First-principles data

## non-crystalline aluminum magnesium yttrium oxynitride (Al0.51Mg0.29Y0.2O0.936N0.28)
r2SCAN+rVV10 results
remark: a learned potential made the glass; this method failed its lab check; its conductivities tend to be low
thermal conductivity (Allen-Feldman, 300 K): 1.12 W m-1 K-1
thermal diffusivity α at 300 K: 0.477 mm²/s

## non-crystalline zinc indium tin oxide (In/(Zn+In+Sn) = 0.34, Sn/(Zn+In+Sn) = 0.21)
r2SCAN+rVV10 results
remark: a learned potential made the glass; this method failed its lab check; its conductivities tend to be low
thermal conductivity (Allen-Feldman, 300 K): 0.805 W m-1 K-1
thermal diffusivity α at 300 K: 0.309 mm²/s

## non-crystalline Te0.66Ge0.26Ga0.08
r2SCAN+rVV10 results
remark: a learned potential made the glass; this method failed its lab check; its conductivities tend to be low
thermal conductivity (Allen-Feldman, 300 K): 0.131 W m-1 K-1
thermal diffusivity α at 300 K: 0.109 mm²/s

## non-crystalline PbO-Bi2O3-Al2O3-SiO2 (molar ratio 54.8:18.3:9.1:17.8)
r2SCAN+rVV10 results
remark: a learned potential made the glass; this method failed its lab check; its conductivities tend to be low
thermal conductivity (Allen-Feldman, 300 K): 0.392 W m-1 K-1
thermal diffusivity α at 300 K: 0.210 mm²/s

## non-crystalline silicon yttrium boron oxynitride (Si0.77Y0.18B0.05O0.884N0.667)
r2SCAN+rVV10 results
remark: a learned potential made the glass; this method failed its lab check; its conductivities tend to be low
thermal conductivity (Allen-Feldman, 300 K): 0.891 W m-1 K-1
thermal diffusivity α at 300 K: 0.456 mm²/s

## amorphous Sb21Si15Te64
r2SCAN+rVV10 results
remark: a learned potential made the glass; this method failed its lab check; its conductivities tend to be low
thermal conductivity (Allen-Feldman, 300 K): 0.126 W m-1 K-1
thermal diffusivity α at 300 K: 0.114 mm²/s

## amorphous Si–C–H (12 at.% Si, 55 at.% C and 33 at.% H, mass density 2.372 g cm⁻³)
r2SCAN+rVV10 results
remark: a learned potential made the glass; the glass is under strong stress; this method failed its lab check; its conductivities tend to be low
thermal conductivity (Allen-Feldman, 300 K): 1.09 W m-1 K-1
thermal diffusivity α at 300 K: 0.536 mm²/s

## amorphous Ge23Sb18Se59
r2SCAN+rVV10 results
remark: a learned potential made the glass; this method failed its lab check; its conductivities tend to be low
thermal conductivity (Allen-Feldman, 300 K): 0.159 W m-1 K-1
thermal diffusivity α at 300 K: 0.118 mm²/s

## amorphous Si90O10 at 2.385 g/cm³
r2SCAN+rVV10 results
remark: a learned potential made the glass; this method failed its lab check; its conductivities tend to be low
thermal conductivity (Allen-Feldman, 300 K): 0.734 W m-1 K-1
thermal diffusivity α at 300 K: 0.424 mm²/s

## non-crystalline silicon calcium yttrium oxynitride (Si0.72Ca0.17Y0.11O0.906N0.579)
r2SCAN+rVV10 results
remark: a learned potential made the glass; this method failed its lab check; its conductivities tend to be low
thermal conductivity (Allen-Feldman, 300 K): 0.881 W m-1 K-1
thermal diffusivity α at 300 K: 0.436 mm²/s

## amorphous Hf37Al33La30 oxide
r2SCAN+rVV10 results
remark: a learned potential made the glass; this method failed its lab check; its conductivities tend to be low
thermal conductivity (Allen-Feldman, 300 K): 0.765 W m-1 K-1
thermal diffusivity α at 300 K: 0.331 mm²/s

## amorphous Hf80Lu12Ti8 oxide
r2SCAN+rVV10 results
remark: a learned potential made the glass; this method failed its lab check; its conductivities tend to be low
thermal conductivity (Allen-Feldman, 300 K): 0.832 W m-1 K-1
thermal diffusivity α at 300 K: 0.320 mm²/s

## non-crystalline silicon lanthanum zirconium oxynitride (Si0.8La0.15Zr0.05O1.065N0.573)
r2SCAN+rVV10 results
remark: a learned potential made the glass; this method failed its lab check; its conductivities tend to be low
thermal conductivity (Allen-Feldman, 300 K): 0.830 W m-1 K-1
thermal diffusivity α at 300 K: 0.427 mm²/s

## amorphous C65H35 at 1.858 g/cm³
r2SCAN+rVV10 results
remark: a learned potential made the glass; this method failed its lab check; its conductivities tend to be low
thermal conductivity (Allen-Feldman, 300 K): 1.05 W m-1 K-1
thermal diffusivity α at 300 K: 0.596 mm²/s

## non-crystalline Se0.5Ge0.34Te0.16
r2SCAN+rVV10 results
remark: a learned potential made the glass; this method failed its lab check; its conductivities tend to be low
thermal conductivity (Allen-Feldman, 300 K): 0.147 W m-1 K-1
thermal diffusivity α at 300 K: 0.116 mm²/s

## amorphous As27Si23Se50
r2SCAN+rVV10 results
remark: a learned potential made the glass; this method failed its lab check; its conductivities tend to be low
thermal conductivity (Allen-Feldman, 300 K): 0.148 W m-1 K-1
thermal diffusivity α at 300 K: 0.116 mm²/s

## amorphous Ti54Bi46 oxide
r2SCAN+rVV10 results
remark: a learned potential made the glass; this method failed its lab check; its conductivities tend to be low
thermal conductivity (Allen-Feldman, 300 K): 0.736 W m-1 K-1
thermal diffusivity α at 300 K: 0.318 mm²/s

## non-crystalline Al0.73Nb0.27Ox
r2SCAN+rVV10 results
remark: a learned potential made the glass; this method failed its lab check; its conductivities tend to be low
thermal conductivity (Allen-Feldman, 300 K): 1.14 W m-1 K-1
thermal diffusivity α at 300 K: 0.472 mm²/s

## non-crystalline Bi0.21Si0.1Te0.69Ox
r2SCAN+rVV10 results
remark: a learned potential made the glass; this method failed its lab check; its conductivities tend to be low
thermal conductivity (Allen-Feldman, 300 K): 0.472 W m-1 K-1
thermal diffusivity α at 300 K: 0.234 mm²/s

## amorphous Ga89Sn11 oxide
r2SCAN+rVV10 results
remark: a learned potential made the glass; this method failed its lab check; its conductivities tend to be low
thermal conductivity (Allen-Feldman, 300 K): 0.904 W m-1 K-1
thermal diffusivity α at 300 K: 0.350 mm²/s

## non-crystalline Zr0.36Al0.26Nb0.23Y0.15Ox
r2SCAN+rVV10 results
remark: a learned potential made the glass; this method failed its lab check; its conductivities tend to be low
thermal conductivity (Allen-Feldman, 300 K): 0.994 W m-1 K-1
thermal diffusivity α at 300 K: 0.406 mm²/s

## non-crystalline S0.84Ge0.16
r2SCAN+rVV10 results
remark: a learned potential made the glass; this method failed its lab check; its conductivities tend to be low
thermal conductivity (Allen-Feldman, 300 K): 0.160 W m-1 K-1
thermal diffusivity α at 300 K: 0.122 mm²/s

## non-crystalline Al0.63Si0.32Ti0.05Ox
r2SCAN+rVV10 results
remark: a learned potential made the glass; this method failed its lab check; its conductivities tend to be low
thermal conductivity (Allen-Feldman, 300 K): 1.13 W m-1 K-1
thermal diffusivity α at 300 K: 0.523 mm²/s

## non-crystalline silicon aluminum oxynitride (Si0.76Al0.24O1.414N0.31)
r2SCAN+rVV10 results
remark: a learned potential made the glass; this method failed its lab check; its conductivities tend to be low
thermal conductivity (Allen-Feldman, 300 K): 1.02 W m-1 K-1
thermal diffusivity α at 300 K: 0.539 mm²/s